First-principles data

Formula & Space group & Case & Theory & Result \\
\hline
VMo4 & R-3m & - & PET-OMAD-S (machine-learned potential) & lowest q = 0 optical phonon frequency ν_opt (minus sign if imaginary) 204.0 cm^-1 \\
Cd4S2SeTe & P3m1 & ε_[0001] = -1%, uniaxial & MACE-MPA-0 (machine-learned potential) & lowest q = 0 optical phonon frequency ν_opt (minus sign if imaginary) 26.62 cm^-1 \\
CuNi2SnTe2 & P63/mmc & - & r²SCAN & ΔEf -0.11 eV/atom \\
Ni6GeTe2 & I4mm & point defect S_Te (8-fold site), 1 out of 8 & r2SCAN+SOC & density of states within about 0.4 eV of the Fermi energy 0.628 states/eV per atom \\
Sc2Mn2Ga2C & C2/m & - & r²SCAN & computed energy band gap 0.00 eV \\
orthorhombic GeS (100)/trigonal SrGeTeO6 (11-22) junction & - & - & r2SCAN+rVV10 with HSE06 band edges & VBM of GeS relative to SrGeTeO6 3.53 eV; CBM of GeS relative to SrGeTeO6 -0.02 eV \\
Hg2Zn3SSe4 & R3m & ε_biax = +3.6% in the (11-20) plane, all other strains zero & PBEsol & computed energy band gap 0.00 eV \\
La3AgGeTe7 & P6_3 & - & r2SCAN+rVV10 & electron DOS effective mass 0.62 m_e; conduction band effective density of states Nc at room temperature 1.2e+19 per cm³; energy separation between the two lowest conduction bands 0.41 eV; mh 0.63 m_e; hole DOS effective mass 0.79 m_e; effective density of states in the valence band at room temperature 1.8e+19 per cm³ \\